Compound; Symmetry; Theory; Result
Sn7GeO16; #71; r²SCAN; "density of states effective mass for electrons 0.22 mₑ; NC (300 K) 2.6e+18 cm^-3; ΔE to next CB 3.69 eV; effective mass (holes) 1.6 mₑ; density of states effective mass of holes 1.6 mₑ; valence-band effective DOS at room temperature 4.9e+19 cm^-3"
HoErO2Se; #11; r²SCAN; "density of states effective mass for electrons 1.3 mₑ; NC (300 K) 3.7e+19 cm^-3; ΔE to next CB 0.00 eV; effective mass (holes) 0.83 mₑ; density of states effective mass of holes 2.6 mₑ; valence-band effective DOS at room temperature 1e+20 cm^-3"
Tl2TbTmS4; P2/m; r2SCAN+rVV10; "density of states effective mass for electrons 1.0 mₑ; NC (300 K) 2.6e+19 cm^-3; ΔE to next CB 0.10 eV; effective mass (holes) 0.36 mₑ; density of states effective mass of holes 0.41 mₑ; valence-band effective DOS at room temperature 6.5e+18 cm^-3"
K2Cu2SeS; Amm2; r2SCAN+rVV10; "density of states effective mass for electrons 0.63 mₑ; NC (300 K) 1.3e+19 cm^-3; ΔE to next CB 0.31 eV; effective mass (holes) 0.63 mₑ; density of states effective mass of holes 2.4 mₑ; valence-band effective DOS at room temperature 9.2e+19 cm^-3"
Hg2Mo5O16; #13; r²SCAN; "density of states effective mass for electrons 5.3 mₑ; NC (300 K) 3.1e+20 cm^-3; ΔE to next CB 0.00 eV; effective mass (holes) 3.5 mₑ; density of states effective mass of holes 3.1 mₑ; valence-band effective DOS at room temperature 1.4e+20 cm^-3"
Pb3Al2F12; P21/c; r²SCAN; "density of states effective mass for electrons 1.4 mₑ; NC (300 K) 4e+19 cm^-3; ΔE to next CB 0.10 eV; effective mass (holes) 26 mₑ; density of states effective mass of holes 16 mₑ; valence-band effective DOS at room temperature 1.6e+21 cm^-3"
RbMnZnH6; #187; r²SCAN; "density of states effective mass for electrons 6.0 mₑ; NC (300 K) 3.7e+20 cm^-3; splitting between the lowest CB and the next like-spin CB 0.00 eV; effective mass (holes) 1.4 mₑ; density of states effective mass of holes 3.3 mₑ; valence-band effective DOS at room temperature 1.5e+20 cm^-3"
BaCaGeS4; #11; r2SCAN+rVV10; "density of states effective mass for electrons 0.98 mₑ; NC (300 K) 2.4e+19 cm^-3; ΔE to next CB 0.07 eV; effective mass (holes) 0.94 mₑ; density of states effective mass of holes 1.6 mₑ; valence-band effective DOS at room temperature 5.3e+19 cm^-3"
Rb3La3USe8; #166; r2SCAN+rVV10; "density of states effective mass for electrons 8.7 mₑ; NC (300 K) 6.5e+20 cm^-3; splitting between the lowest CB and the next like-spin CB 0.06 eV; effective mass (holes) 18 mₑ; density of states effective mass of holes 8.6 mₑ; valence-band effective DOS at room temperature 6.3e+20 cm^-3"
Rb2N2Cl; C2/m; r2SCAN+rVV10; "density of states effective mass for electrons 5.5 mₑ; NC (300 K) 3.3e+20 cm^-3; splitting between the lowest CB and the next like-spin CB 0.13 eV; effective mass (holes) 2.3 mₑ; density of states effective mass of holes 4.8 mₑ; valence-band effective DOS at room temperature 2.6e+20 cm^-3"
BaDy2NiO5; #71; r2SCAN+U; "density of states effective mass for electrons 0.77 mₑ; NC (300 K) 1.7e+19 cm^-3; splitting between the lowest CB and the next like-spin CB 0.73 eV; effective mass (holes) 1.6 mₑ; density of states effective mass of holes 2.5 mₑ; valence-band effective DOS at room temperature 1e+20 cm^-3"
Ga2TeSe2; #9; r2SCAN+rVV10; "density of states effective mass for electrons 0.19 mₑ; NC (300 K) 2.1e+18 cm^-3; ΔE to next CB 0.17 eV; effective mass (holes) 0.81 mₑ; density of states effective mass of holes 1.1 mₑ; valence-band effective DOS at room temperature 3e+19 cm^-3"
(CNS3Br)(AsF6); #2; r2SCAN+rVV10; "density of states effective mass for electrons 9.7 mₑ; NC (300 K) 7.6e+20 cm^-3; ΔE to next CB 1.42 eV; effective mass (holes) 9.9 mₑ; density of states effective mass of holes 9.1 mₑ; valence-band effective DOS at room temperature 6.9e+20 cm^-3"
RbCOF3; P21/c; r²SCAN; "density of states effective mass for electrons 0.57 mₑ; NC (300 K) 1.1e+19 cm^-3; ΔE to next CB 1.69 eV; density of states effective mass of holes 47 mₑ; valence-band effective DOS at room temperature 8.1e+21 cm^-3; E(VB) − E(VB−1) 0.00 eV"
Li2B2S5; #63; r²SCAN; "density of states effective mass for electrons 5.1 mₑ; NC (300 K) 2.9e+20 cm^-3; ΔE to next CB 0.00 eV; effective mass (holes) 2.1 mₑ; density of states effective mass of holes 3.9 mₑ; valence-band effective DOS at room temperature 1.9e+20 cm^-3"
Na2SrPuO4; #10; r²SCAN; "density of states effective mass for electrons 4.8 mₑ; NC (300 K) 2.6e+20 cm^-3; splitting between the lowest CB and the next like-spin CB 0.03 eV; effective mass (holes) 26 mₑ; density of states effective mass of holes 15 mₑ; valence-band effective DOS at room temperature 1.4e+21 cm^-3"